crystal	functional	remark	result	observed
P4/nmm BaZrN$_{2}$(001)/Ia$\bar{3}$ Pr$_{2}$O$_{3}$(100) junction	r2SCAN+rVV10 with HSE06 band edges	4f levels left out	valence-band edge of BaZrN$_{2}$ above that of Pr$_{2}$O$_{3}$ 2.40 eV; conduction-band edge of BaZrN$_{2}$ above that of Pr$_{2}$O$_{3}$ -0.656 eV	-
P$\bar{3}$m1 CaMg$_{2}$N$_{2}$(0001)/P6$_{3}$22 SrTa$_{4}$O$_{11}$(11$\bar{2}$0) junction	r2SCAN+rVV10 with HSE06 band edges	-	valence-band edge of CaMg$_{2}$N$_{2}$ above that of SrTa$_{4}$O$_{11}$ 2.12 eV; conduction-band edge of CaMg$_{2}$N$_{2}$ above that of SrTa$_{4}$O$_{11}$ 0.52 eV	-
R$\bar{3}$m BaSiF$_{6}$(11$\bar{2}$0)/R$\bar{3}$m Bi$_{2}$Se$_{3}$(0001) junction	r2SCAN+rVV10 with HSE06 band edges	-	valence-band edge of BaSiF$_{6}$ above that of Bi$_{2}$Se$_{3}$ -4.45 eV; conduction-band edge of BaSiF$_{6}$ above that of Bi$_{2}$Se$_{3}$ 5.64 eV	-
P3$_{1}$21 Te(10$\bar{1}$0)/Pm$\bar{3}$m BaZrO$_{3}$(100) junction	r2SCAN+rVV10 with HSE06 band edges	-	valence-band edge of Te above that of BaZrO$_{3}$ 2.06 eV; conduction-band edge of Te above that of BaZrO$_{3}$ -2.21 eV	-
R$\bar{3}$c Al$_{2}$O$_{3}$(0001)/P$\bar{6}$m2 InSe(0001) junction	r2SCAN+rVV10 with HSE06 band edges	-	valence-band edge of Al$_{2}$O$_{3}$ above that of InSe -1.12 eV; conduction-band edge of Al$_{2}$O$_{3}$ above that of InSe 5.97 eV	-
F-43m InP(100) on F-43m CuBr(100), fit 2	r2SCAN+rVV10 with dielectric-dependent hybrid r2SCAN band edges	not checked against measurements	valence-band edge of InP above that of CuBr -0.07 eV; conduction-band edge of InP above that of CuBr -1.21 eV	-
P$\bar{6}$2m NaO(10$\bar{1}$0)/I$\bar{4}$2d AgGaTe$_{2}$(110) junction	r2SCAN+rVV10 with HSE06 band edges	-	valence-band edge of NaO above that of AgGaTe$_{2}$ -1.54 eV; conduction-band edge of NaO above that of AgGaTe$_{2}$ 1.37 eV	-
Pnma LaYO3(100) on Pbam PbZrO3(100)	r2SCAN+rVV10 with HSE06 band edges	-	valence-band edge of LaYO$_{3}$ above that of PbZrO$_{3}$ -1.85 eV; conduction-band edge of LaYO$_{3}$ above that of PbZrO$_{3}$ 0.97 eV	-
P213 ZrOS(110) on R-3m RbLuO2(0001)	r2SCAN+rVV10 with HSE06 band edges	-	valence-band edge of ZrOS above that of RbLuO$_{2}$ -2.36 eV; conduction-band edge of ZrOS above that of RbLuO$_{2}$ -4.04 eV	-
F$\bar{4}$3m SiC(110)/F$\bar{4}$3m ScPdSb(110) junction	r2SCAN+rVV10 with HSE06 band edges	-	valence-band edge of SiC above that of ScPdSb -1.83 eV; conduction-band edge of SiC above that of ScPdSb -0.00450 eV	-
P4$_{2}$/mnm FeGa$_{3}$(001)/Fd$\bar{3}$m Si(100) junction	r2SCAN+rVV10 with HSE06 band edges	-	valence-band edge of FeGa$_{3}$ above that of Si -0.17 eV; conduction-band edge of FeGa$_{3}$ above that of Si -0.37 eV	-
Fm$\bar{3}$m NaCl(110)/P2$_{1}$/c LaTaO$_{4}$(100) junction	r2SCAN+rVV10 with HSE06 band edges	-	valence-band edge of NaCl above that of LaTaO$_{4}$ -0.348 eV; conduction-band edge of NaCl above that of LaTaO$_{4}$ 1.34 eV	-
F$\bar{4}$3m AlAs(110)/I4/mmm Ba$_{2}$ZnN$_{2}$(001) junction	r2SCAN+rVV10 with HSE06 band edges	-	valence-band edge of AlAs above that of Ba$_{2}$ZnN$_{2}$ -1.07 eV; conduction-band edge of AlAs above that of Ba$_{2}$ZnN$_{2}$ -0.273 eV	-
Fm$\bar{3}$m GeTe(100)/Fd$\bar{3}$m ZnGa$_{2}$O$_{4}$(100) junction	r2SCAN+rVV10 with HSE06 band edges	-	valence-band edge of GeTe above that of ZnGa$_{2}$O$_{4}$ 4.06 eV; conduction-band edge of GeTe above that of ZnGa$_{2}$O$_{4}$ -0.0746 eV	-
I-42d AgInTe2(001) on F-43m InSb(100), fit 2	HSE	not checked against measurements	valence-band edge of AgInTe$_{2}$ above that of InSb -0.13 eV; conduction-band edge of AgInTe$_{2}$ above that of InSb 0.59 eV	-
I4$_{1}$/a NbO$_{2}$(100)/P2$_{1}$3 FeSi(110) junction	r2SCAN+rVV10 with HSE06 band edges	-	valence-band edge of NbO$_{2}$ above that of FeSi -0.46 eV; conduction-band edge of NbO$_{2}$ above that of FeSi -0.40 eV	-
Fm$\bar{3}$m SrF$_{2}$(111)/P$\bar{3}$m1 La$_{2}$O$_{2}$Se(0001) junction, coincidence cell 2	r2SCAN+rVV10 with HSE06 band edges	-	valence-band edge of SrF$_{2}$ above that of La$_{2}$O$_{2}$Se -4.90 eV; conduction-band edge of SrF$_{2}$ above that of La$_{2}$O$_{2}$Se 0.912 eV	-
Ia-3 Sc2O3(110) on P21/m ZrS3(001)	r2SCAN+rVV10 with HSE06 band edges	-	valence-band edge of Sc$_{2}$O$_{3}$ above that of ZrS$_{3}$ 0.34 eV; conduction-band edge of Sc$_{2}$O$_{3}$ above that of ZrS$_{3}$ 4.06 eV	-
P$\bar{4}$m2 Si$_{3}$Ge(112) [diamond structure (110)]/Fd$\bar{3}$m Si(110) junction	r2SCAN+rVV10 with dielectric-dependent hybrid r2SCAN band edges	not checked against measurements	valence-band edge of Si$_{3}$Ge above that of Si 0.26 eV; conduction-band edge of Si$_{3}$Ge above that of Si -0.05 eV	the interface of Si with Si0.75Ge0.25: valence band offset 180 meV (Si0.75Ge0.25's edge is the higher, film, strained, on unstrained Si (y = 0), error 60 meV, in situ x-ray photoemission), conduction band offset 20 meV (Si0.75Ge0.25's edge is the higher, film, SiGe compressively strained on unstrained Si, type II, heavily doped, uncertainty at least 60 meV, X-ray photoelectron spectroscopy)
R$\bar{3}$m CuInO$_{2}$(11$\bar{2}$0)/F$\bar{4}$3m GaAs(110) junction	r2SCAN+rVV10 with HSE06 band edges	-	valence-band edge of CuInO$_{2}$ above that of GaAs -0.882 eV; conduction-band edge of CuInO$_{2}$ above that of GaAs -0.501 eV	-
P$\bar{3}$m1 HfS$_{2}$(0001)/P6$_{3}$mc CdBr$_{2}$(0001) [4H polytype] junction	r2SCAN+rVV10 with HSE06 band edges	-	valence-band edge of HfS$_{2}$ above that of CdBr$_{2}$ 1.31 eV; conduction-band edge of HfS$_{2}$ above that of CdBr$_{2}$ -0.73 eV	-
I$\bar{4}$ ZnIn$_{2}$Se$_{4}$(100)/Amm2 BaTiO$_{3}$(100) junction	r2SCAN+rVV10 with HSE06 band edges	-	valence-band edge of ZnIn$_{2}$Se$_{4}$ above that of BaTiO$_{3}$ 0.228 eV; conduction-band edge of ZnIn$_{2}$Se$_{4}$ above that of BaTiO$_{3}$ -1.47 eV	-
Fm$\bar{3}$m LiCl(100)/Pa$\bar{3}$ PtP$_{2}$(100) junction	r2SCAN+rVV10 with HSE06 band edges	-	valence-band edge of LiCl above that of PtP$_{2}$ -2.18 eV; conduction-band edge of LiCl above that of PtP$_{2}$ 3.96 eV	-
P63mc CdS(10-10) on P-6m2 InSe(0001)	r2SCAN+rVV10 with HSE06 band edges	-	valence-band edge of CdS above that of InSe -0.44 eV; conduction-band edge of CdS above that of InSe 0.65 eV	-